First-principles data

trigonal Al₂Pd₂LaAg in P3̄m1 was studied in HSE06, where its unit-cell volume equals 117.2 Å³ and its number of atoms in the cell equals 6.
Within PET-OMat-S (machine-learned potential), orthorhombic Ni₂PtPd₃Co₂ in Amm2 is found to have a unit cell volume (16 atoms) of 212.0 Å³ and a volume per atom of 13.25 Å³.
Within rev-vdW-DF2, tetragonal Zr₃CsTe₂ in P4/mmm is found to have a cell volume of 166.5 Å³ and a number of atoms in the cell of 6.
Within rVV10, ZrWS4 in P2/m is found to have a cell volume of 122.4 Å³ and a number of atoms in the cell of 6.
orthorhombic NiLa₃Si₃ in Imm2 was studied in r²SCAN, where its cell volume equals 329.6 Å³ and its number of atoms in the cell equals 14.
monoclinic AgLiSiS₃ in Cc was studied in r2SCAN+rVV10, where its unit cell volume equals 481.7 Å³ and its number of formula units Z equals 4.
trigonal Pt₂YCaP₂ in P3̄m1 was studied in r²SCAN, where its unit cell volume equals 116.8 Å³ and its number of formula units Z equals 1.
orthorhombic Cu₃LaSr₂O₇ in Pmmm was studied in r²SCAN, where its unit cell volume equals 168.7 Å³ and its number of atoms in the cell equals 13.
Within r²SCAN, cubic Be₂RhFe in Fm3̄m is found to have a volume of the unit cell of 162.2 Å³, a number of formula units Z of 4 and a volume per atom of 10.14 Å³.
orthorhombic IrRh₅ in Cmmm was studied in r²SCAN, where its unit-cell volume (12 atoms) equals 165.5 Å³.
Within WC, cubic Mg₃CdSe₄ in P4̄3m is found to have a conventional cell volume of 218.0 Å³ and a number of formula units Z of 1.
rhombohedral Cu₄Sr₃ in R3̄m was studied in r2SCAN+rVV10, where its unit cell volume (hexagonal axes) equals 560.5 Å³ and its number of formula units Z equals 3.
orthorhombic Ag₂RaGeS₄ in Ama2 was studied in r2SCAN+rVV10, where its cell volume V (Z = 4) equals 797.1 Å³.
rhombohedral InCsBr₂ in R3̄m was studied in r²SCAN, where its unit cell volume (hexagonal axes, Z = 3) equals 508.7 Å³.
monoclinic AlYLa₂O₆ in Pm was studied in PBE, where its unit cell volume (Z = 1) equals 172.6 Å³.
Within r²SCAN, cubic antiperovskite BiBa₃N is found to have a cell volume V (5 atoms) of 170.9 Å³ and a volume per atom of 34.18 Å³.